At the LDA level, BaScZn in P4/mmm shows an E_form of 0.0 eV/atom.
At the r2SCAN+U level, Fe4OF7 in Cm, No. 8 shows an E_form of -2.4 eV/atom.
At the r2SCAN level, Si3PON5 in P1, No. 1 shows an E_form of -1.3 eV/atom.
According to MS1, ReFe3Gd4Si4 in I-42m, No. 121 (remark: doubtful: it includes the strain energy of another functional's geometry) has an E_form of -0.4 eV/atom.
At the r2SCAN+rVV10 level, BaB2Te2S6 in P-1, No. 2 shows an E_form of -0.6 eV/atom.
At the r2SCAN+rVV10 level, C22H14O3 in P-1, No. 2 shows an E_form of -0.1 eV/atom.
At the r2SCAN+U+rVV10 level, Mn2TlRb2Cl7 in I4/mmm, No. 139 shows an E_form of -1.8 eV/atom.
At the r2SCAN level, Sc3PdPt2 in P-3m1 shows an E_form of -1.2 eV/atom.
According to r2SCAN, Be2GeO4 in I-42d, No. 122 has an E_form of -2.4 eV/atom.
According to HSE06, MgBa5 in P-62m, No. 189 (remark: doubtful: it includes the strain energy of another functional's geometry) has an E_form of 0.1 eV/atom.
At the PET-OMAD-S (machine-learned potential) level, Bi2In4Li2SeS3 in C2, No. 5 shows an E_form of -0.5 eV/atom.
At the SCAN+rVV10 level, TiScGeN in P-3m1, No. 164 shows an E_form of -1.4 eV/atom.